First-principles data

| Formula | Space group | Theory | Remark | Result | observed |
|---|---|---|---|---|---|
| Nb3Si | I-4 | r2SCAN, harmonic | - | r2SCAN first phonon gap ω_top/ω_bottom (no gap = 1) 1.4; zero-point energy (r2SCAN) 39.1 meV/atom; r²SCAN-calculated S_vib at 298 K 114.8 J/(mol K) | - |
| Al2Lu3 | P42/mnm | r2SCAN | - | formation energy relative to the convex hull 8 meV/atom; cohesive energy (E_coh) 4.40 eV per atom; electronic DOS g(E_F) 0.59 per eV per atom; bare Sommerfeld coefficient 6.90 mJ/(mol K²); theoretical density 8.12 g cm⁻³ | - |
| CdAc3K4O8 | C2/m | r2SCAN | - | formation energy relative to the convex hull 81 meV/atom; cohesive energy (E_coh) 4.67 eV per atom; electronic DOS g(E_F) 0.49 per eV per atom; bare Sommerfeld coefficient 18.2 mJ/(mol K²); theoretical density 5.85 g cm⁻³; formation enthalpy with spin-orbit coupling -2.312 eV per atom | - |
| Ti2Rh3Ir3 | Pmmm | r2SCAN | - | formation energy relative to the convex hull 1 meV/atom; cohesive energy (E_coh) 6.61 eV per atom; electronic DOS g(E_F) 0.71 per eV per atom; bare Sommerfeld coefficient 13.44 mJ/(mol K²); theoretical density 14.43 g cm⁻³; formation enthalpy with spin-orbit coupling -0.730 eV per atom | - |
| LaCoPdP2 | P4/nmm | r2SCAN | - | formation energy relative to the convex hull 0.0 meV/atom; cohesive energy (E_coh) 4.98 eV per atom; electronic DOS g(E_F) 0.38 per eV per atom; bare Sommerfeld coefficient 4.45 mJ/(mol K²); theoretical density 7.48 g cm⁻³ | - |
| a-Ga2O3-In2O3-SnO2 (38.7 mol% SnO2 and 22.6 mol% In2O3, balance Ga2O3) | - | r2SCAN+rVV10 | a learned potential made the glass | vibrational entropy (300 K) 2.41 k_B per atom; ZPVE 67.8 meV/atom | - |
| TaNb2WTe8 | Imm2 | PBEsol+DMFT | - | Sommerfeld parameter γ 22.86 mJ/(mol K²) | - |
| CoPO4 (cobalt(III) phosphate) | C2221 | r2SCAN+U | - | constant-volume heat capacity at 50 K 23.4 J/(mol K); constant-volume heat capacity at 100 K 45.0 J/(mol K); constant-volume heat capacity at 200 K 77.4 J/(mol K); constant-volume heat capacity at 298 K 98.4 J/(mol K); constant-volume heat capacity at 600 K 129.6 J/(mol K); constant-volume heat capacity at 1000 K 141.6 J/(mol K) | - |
| Al4Ag | R-3m | r2SCAN | - | formation energy relative to the convex hull 10 meV/atom; cohesive energy (E_coh) 3.45 eV per atom; electronic DOS g(E_F) 0.30 per eV per atom; bare Sommerfeld coefficient 3.60 mJ/(mol K²); theoretical density 4.43 g cm⁻³ | - |
| AgNiCa4 | C2/c | r2SCAN | - | formation energy relative to the convex hull 61 meV/atom; cohesive energy (E_coh) 2.74 eV per atom; electronic DOS g(E_F) 0.57 per eV per atom; bare Sommerfeld coefficient 7.98 mJ/(mol K²); theoretical density 3.08 g cm⁻³ | - |
| Pd5YSi | P4/mmm | r2SCAN | - | formation energy relative to the convex hull 0.0 meV/atom; cohesive energy (E_coh) 5.02 eV per atom; electronic DOS g(E_F) 0.14 per eV per atom; bare Sommerfeld coefficient 2.24 mJ/(mol K²); theoretical density 9.44 g cm⁻³ | - |
| Zn8Pt2Pd | Immm | r2SCAN | - | formation energy relative to the convex hull 27 meV/atom; cohesive energy (E_coh) 2.89 eV per atom; electronic DOS g(E_F) 0.26 per eV per atom; bare Sommerfeld coefficient 6.8 mJ/(mol K²); theoretical density 10.57 g cm⁻³; formation enthalpy with spin-orbit coupling -0.403 eV per atom | - |
| Ru2SrO6 | P63/mcm | r2SCAN | - | constant-volume heat capacity at 50 K 28.8 J/(mol K); constant-volume heat capacity at 100 K 69.3 J/(mol K); constant-volume heat capacity at 200 K 133.2 J/(mol K); constant-volume heat capacity at 298 K 170.1 J/(mol K); constant-volume heat capacity at 600 K 207.9 J/(mol K); constant-volume heat capacity at 1000 K 217.8 J/(mol K) | - |
| Zr4Mo2In3C3 | C2/c | r2SCAN | - | formation energy relative to the convex hull 42 meV/atom; cohesive energy (E_coh) 5.93 eV per atom; electronic DOS g(E_F) 0.35 per eV per atom; bare Sommerfeld coefficient 9.8 mJ/(mol K²); theoretical density 7.74 g cm⁻³ | - |
| Y3LaB24 | P4/mmm | r2SCAN | - | formation energy relative to the convex hull 10 meV/atom; cohesive energy (E_coh) 6.39 eV per atom; electronic DOS g(E_F) 0.12 per eV per atom; bare Sommerfeld coefficient 7.6 mJ/(mol K²); theoretical density 3.99 g cm⁻³ | - |
| UEuSr2O6 | P21/c | r2SCAN | - | formation energy relative to the convex hull 0.0 meV/atom; cohesive energy (E_coh) 6.22 eV per atom; electronic DOS g(E_F) 1.04 per eV per atom; bare Sommerfeld coefficient 24.6 mJ/(mol K²); theoretical density 6.95 g cm⁻³; formation enthalpy with spin-orbit coupling -3.422 eV per atom | - |
| InCu2Sc2 | P42/mnm | r2SCAN | - | formation energy relative to the convex hull 0.0 meV/atom; cohesive energy (E_coh) 4.07 eV per atom; electronic DOS g(E_F) 0.75 per eV per atom; bare Sommerfeld coefficient 8.85 mJ/(mol K²); theoretical density 6.18 g cm⁻³ | - |
| post-perovskite calcium ruthenium trioxide (CaRuO3) | - | PET-OMAD-S (machine-learned potential) | - | lowest zone-center optical phonon frequency (negative if imaginary) 105.7 cm^-1; average linear CTE at 300 K 9.232 ppm/K; thermodynamic Grüneisen parameter γ_th at 300 K 1.520; C_p at 300 K 100.40 J/(mol K); S at 298.15 K 94.80 J/(mol K) | - |
| Ni2FeB | Pnma | r2SCAN | - | formation energy relative to the convex hull 37 meV/atom; cohesive energy (E_coh) 5.24 eV per atom; electronic DOS g(E_F) 0.53 per eV per atom; bare Sommerfeld coefficient 5.00 mJ/(mol K²); theoretical density 8.02 g cm⁻³ | - |
| Ba4PdP2 | I-42d | r2SCAN+rVV10 | - | constant-volume heat capacity at 50 K 96.6 J/(mol K); constant-volume heat capacity at 100 K 142.1 J/(mol K); constant-volume heat capacity at 200 K 164.5 J/(mol K); constant-volume heat capacity at 298 K 170.1 J/(mol K); constant-volume heat capacity at 600 K 173.6 J/(mol K); constant-volume heat capacity at 1000 K 174.3 J/(mol K) | - |
| Cr4SiS8 | F-43m | r2SCAN, quasi-harmonic to first order, at constant pressure, with the electrons' part, if any | - | constant-pressure heat capacity C_p at 300 K computed with the r2SCAN functional 282 J/(mol K) | - |
| Ni2W3Ta | Fmm2 | PBEsol+DMFT | - | Sommerfeld parameter γ 14.028 mJ/(mol K²) | - |
| amorphous Si52Al29Zr10B9 oxynitride with 16% N | - | r2SCAN+rVV10 | a learned potential made the glass | vibrational entropy (300 K) 1.65 k_B per atom; ZPVE 100 meV/atom | - |
| ordered Sc3.5Ga1.5N | Cmmm | r2SCAN | - | formation energy relative to the convex hull 53 meV/atom; cohesive energy (E_coh) 4.99 eV per atom; electronic DOS g(E_F) 0.41 per eV per atom; bare Sommerfeld coefficient 5.82 mJ/(mol K²); theoretical density 4.44 g cm⁻³ | - |
| churchite-(Y) (YPO4·2H2O) | - | r2SCAN+rVV10 | - | vibrational entropy at 50 K 8 J/(mol K); vibrational entropy at 100 K 37 J/(mol K); vibrational entropy at 200 K 102 J/(mol K); vibrational entropy at 298 K 160 J/(mol K); vibrational entropy at 600 K 296 J/(mol K); vibrational entropy at 1000 K 419 J/(mol K) | - |
| Fe2P (diiron phosphide) | P-62m | r2SCAN | - | formation energy relative to the convex hull 19 meV/atom; cohesive energy (E_coh) 4.54 eV per atom; electronic DOS g(E_F) 0.45 per eV per atom; bare Sommerfeld coefficient 3.15 mJ/(mol K²); theoretical density 7.21 g cm⁻³ | density = 6.8 g/cm³ (300 K) |
| BiSnRh2 | P-6m2 | r2SCAN | - | formation energy relative to the convex hull 17 meV/atom; cohesive energy (E_coh) 4.44 eV per atom; electronic DOS g(E_F) 0.45 per eV per atom; bare Sommerfeld coefficient 4.24 mJ/(mol K²); theoretical density 11.07 g cm⁻³; formation enthalpy with spin-orbit coupling -0.292 eV per atom | - |
| ZnInGaSeS3 | P1 | r2SCAN | - | constant-volume heat capacity at 50 K 49.0 J/(mol K); constant-volume heat capacity at 100 K 97.3 J/(mol K); constant-volume heat capacity at 200 K 144.2 J/(mol K); constant-volume heat capacity at 298 K 159.6 J/(mol K); constant-volume heat capacity at 600 K 170.8 J/(mol K); constant-volume heat capacity at 1000 K 172.9 J/(mol K) | - |
| YbCd | Pm-3m | r2SCAN | - | formation energy relative to the convex hull 0.0 meV/atom; cohesive energy (E_coh) 1.96 eV per atom; bare Sommerfeld coefficient 4.94 mJ/(mol K²); theoretical density 9.04 g cm⁻³; formation enthalpy with spin-orbit coupling -0.417 eV per atom | - |
| Mo2Ac5O12 | C2/m | r2SCAN+U | - | formation energy relative to the convex hull 7 meV/atom; electronic DOS g(E_F) 0.06 per eV per atom; bare Sommerfeld coefficient 2.9 mJ/(mol K²); theoretical density 7.83 g cm⁻³; formation enthalpy with spin-orbit coupling -3.222 eV per atom | - |
| Ta4BSe5 | C2/m | r2SCAN | - | formation energy relative to the convex hull 0.0 meV/atom; cohesive energy (E_coh) 5.98 eV per atom; electronic DOS g(E_F) 0.21 per eV per atom; bare Sommerfeld coefficient 4.9 mJ/(mol K²); theoretical density 9.58 g cm⁻³; formation enthalpy with spin-orbit coupling -0.917 eV per atom | - |
| Ca3NF3 | Pm-3m | r2SCAN | - | constant-volume heat capacity at 50 K 21.7 J/(mol K); constant-volume heat capacity at 100 K 73.5 J/(mol K); constant-volume heat capacity at 200 K 131.6 J/(mol K); constant-volume heat capacity at 298 K 151.9 J/(mol K); constant-volume heat capacity at 600 K 168.7 J/(mol K); constant-volume heat capacity at 1000 K 172.2 J/(mol K) | - |